Simulation summary

1. zinc hafnium selenide (Zn<sub>2</sub>HfSe<sub>4</sub>) (space group I-42m, no. 121): PBEsol volume of the unit cell (14 atoms) 353.0 Å³, volume per atom 25.22 Å³
2. wurtzite BeO (space group P6<sub>3</sub>mc, no. 186): PBEsol cell volume (Z = 2) 27.60 Å³, volume per atom 6.900 Å³